Calculated properties

Compound; Space group; Functional; Result
Rh5Pt4; No. 139; r²SCAN; "convex hull distance ΔE_hull 5 meV atom⁻¹; cohesive energy 5.57 eV per atom; DOS at the Fermi level 1.64 per eV per atom; γ_bare 34.83 mJ/(mol K²); density ρ 16.54 g/cm3; heat of formation with spin-orbit effects included -0.024 eV per atom"
YMg2Rh2; No. 127; r²SCAN; "convex hull distance ΔE_hull 78 meV atom⁻¹; cohesive energy 4.22 eV per atom; DOS at the Fermi level 0.30 per eV per atom; γ_bare 3.50 mJ/(mol K²); density ρ 6.35 g/cm3"
ordered W0.5Mo0.5Ru3; No. 187; r²SCAN; "convex hull distance ΔE_hull 0.0 meV atom⁻¹; cohesive energy 6.47 eV per atom; DOS at the Fermi level 0.99 per eV per atom; γ_bare 9.32 mJ/(mol K²); density ρ 13.13 g/cm3; heat of formation with spin-orbit effects included -0.048 eV per atom"
V4GaGeN2; No. 187; r²SCAN; "convex hull distance ΔE_hull 45 meV atom⁻¹; cohesive energy 5.20 eV per atom; DOS at the Fermi level 0.51 per eV per atom; γ_bare 9.52 mJ/(mol K²); density ρ 6.57 g/cm3"